First-principles data

[r2SCAN] Nb3MoGa in Imma, #74: energy above hull = 105 meV/atom, cohesive energy = 5.73 eV/atom, states at Fermi level = 0.57 per eV per atom, unenhanced Sommerfeld coefficient = 6.75 mJ/(mol K²), density = 8.76 g/cm³
[r2SCAN] Sc4TaCo5 in P4/mmm, #123: energy above hull = 16 meV/atom, cohesive energy = 5.06 eV/atom, states at Fermi level = 0.40 per eV per atom, unenhanced Sommerfeld coefficient = 9.5 mJ/(mol K²), density = 7.09 g/cm³, formation energy with spin-orbit coupling = -0.293 eV/atom
[r2SCAN] La5In2 in C2/c, #15: energy above hull = 43 meV/atom, cohesive energy = 3.89 eV/atom, states at Fermi level = 1.04 per eV per atom, unenhanced Sommerfeld coefficient = 17.15 mJ/(mol K²), density = 6.54 g/cm³
[r2SCAN] Ca3CuAu in C2/m: energy above hull = 52 meV/atom, cohesive energy = 3.10 eV/atom, states at Fermi level = 0.69 per eV per atom, unenhanced Sommerfeld coefficient = 8.10 mJ/(mol K²), density = 4.61 g/cm³, formation energy with spin-orbit coupling = -0.388 eV/atom
[r2SCAN] HfTiCu2 in Pmmn: energy above hull = 55 meV/atom, cohesive energy = 4.82 eV/atom, states at Fermi level = 0.54 per eV per atom, unenhanced Sommerfeld coefficient = 5.08 mJ/(mol K²), density = 9.46 g/cm³, formation energy with spin-orbit coupling = -0.110 eV/atom
[r2SCAN] Hf2CuAs3 in P-4m2, #115: energy above hull = 77 meV/atom, cohesive energy = 4.93 eV/atom, states at Fermi level = 0.32 per eV per atom, unenhanced Sommerfeld coefficient = 4.50 mJ/(mol K²), density = 9.91 g/cm³, formation energy with spin-orbit coupling = -0.726 eV/atom
[r2SCAN] Ti3MoN4 in Pm-3m, #221: energy above hull = 95 meV/atom, cohesive energy = 6.35 eV/atom, states at Fermi level = 0.56 per eV per atom, unenhanced Sommerfeld coefficient = 10.48 mJ/(mol K²), density = 6.37 g/cm³
[r2SCAN] Ca2Cu4Si3P in P4mm, #99: energy above hull = 15 meV/atom, cohesive energy = 4.23 eV/atom, states at Fermi level = 0.26 per eV per atom, unenhanced Sommerfeld coefficient = 6.2 mJ/(mol K²), density = 4.72 g/cm³